First-principles data

crystal & symmetry & functional & result \\
\hline
Mn6BeB2 & I4/mcm & r2SCAN & largest atomic moment 2.32 μB; magnetisation 0.00 T; size of the spin polarisation at Fermi level 0.0 %; lead of parallel spins over the best other order -187 meV per magnetic atom \\
Na$_2$HgO$_2$ & I4/mmm & PBEsol & bulk modulus 47 GPa \\